First-principles data

TiVMo6 [P4/mmm, #123] | r2SCAN+SOC | volume 15 Å³/atom
Ta2Nb3B6 [Cmmm, #65] | r2SCAN (remark: metallic, and in good metals electrons carry most of the heat) | bulk over shear modulus 1.31 | longitudinal sound speed 7.69 km/s | transverse sound speed 4.73 km/s | mean sound speed 5.22 km/s | Debye temperature 704 K | minimum lattice thermal conductivity 2.0 W/(m K)
CrP4O12 [P-1, #2] | r2SCAN+U | mean phonon frequency 538 cm-1 | Debye temperature of the mean phonon frequency 1033 K | widest phonon gap 76 cm-1 | zero point energy 100.1 meV/atom | isochoric specific heat at 298 K 0.705 J/(g K)
RbLaO2 [R-3m], La and Rb on each other's sites, charge: 0 | r2SCAN | energy to exchange two nearby atoms 2.22 eV